Compound & Space group & Theory & Result \\
\hline
WHoO4Br & P-1 & DFT-r2SCAN & elastic constant C11 96.8 GPa; elastic constant C12 23.2 GPa; elastic constant C13 40.2 GPa; elastic constant C22 134 GPa; elastic constant C23 25.7 GPa; elastic constant C33 120 GPa \\
Ba2Si3O8 & P21 & DFT-r2SCAN & elastic constant C44 36.7 GPa; elastic constant C55 37.0 GPa; elastic constant C66 37.2 GPa; elastic constant C15 5.2 GPa; elastic constant C25 3.2 GPa; elastic constant C35 -5.6 GPa \\
Zr6MgSc & Amm2 & DFT-r2SCAN & elastic constant C11 149 GPa; elastic constant C12 58.6 GPa; elastic constant C13 48.2 GPa; elastic constant C22 129 GPa; elastic constant C23 54.7 GPa; elastic constant C33 140 GPa \\
CaLaNi2Ge4 & Amm2 & DFT-r2SCAN & elastic constant C11 168 GPa; elastic constant C12 44.3 GPa; elastic constant C13 79.5 GPa; elastic constant C22 140 GPa; elastic constant C23 63.9 GPa; elastic constant C33 159 GPa \\